Computed values

CsPbF3 [R3c] by r2SCAN -> vibrational entropy (50 K) 47.0 J/(mol K), vibrational entropy (100 K) 101.0 J/(mol K), vibrational entropy (200 K) 173.0 J/(mol K), vibrational entropy (298 K) 219.5 J/(mol K), vibrational entropy (600 K) 304.5 J/(mol K), vibrational entropy (1000 K) 368.0 J/(mol K)
monoclinic intermetallic Sc5Au [C2/m] by r2SCAN -> energy above hull 105 meV/atom, cohesive energy 4.18 eV/atom, states at Fermi level 0.87 per eV per atom, unenhanced Sommerfeld coefficient 12.36 mJ/(mol K²), density 5.04 g/cm³, formation energy with spin-orbit coupling -0.267 eV/atom
Au4Al co-doped with Co (3 of 16 Au sites) and Ga (2 of 4 Al sites) by r2SCAN (remark: it fails the test of stability) -> volume change on forming from the elements -2.49 %, heat of formation -0.0807 eV/atom, energy above competing phases 0.072 eV/atom
monoclinic yttrium osmium nickel silicide (Y2OsNiSi4) [Pm] by PBEsol+DMFT -> electronic heat capacity coefficient γ 9.488 mJ/(mol K²)
tetragonal ordered W0.5Mo0.5Al [P4mm] by r2SCAN -> energy above hull 85 meV/atom, cohesive energy 5.38 eV/atom, states at Fermi level 0.39 per eV per atom, unenhanced Sommerfeld coefficient 1.84 mJ/(mol K²), density 9.07 g/cm³, formation energy with spin-orbit coupling -0.173 eV/atom
tetragonal intermetallic Nb3Co [P4/mmm], using the Nb3Ru cell parameters by PBEsol+DMFT -> electronic heat capacity coefficient γ 22.644 mJ/(mol K²)
hexagonal intermetallic SrRh3Zn2 [P6/mmm] by PBEsol+DMFT -> electronic heat capacity coefficient γ 13.872 mJ/(mol K²)
WCr4Ru [F-43m] by r2SCAN -> energy above hull 287 meV/atom, cohesive energy 4.43 eV/atom, states at Fermi level 0.83 per eV per atom, unenhanced Sommerfeld coefficient 11.76 mJ/(mol K²), density 10.91 g/cm³, formation energy with spin-orbit coupling 0.275 eV/atom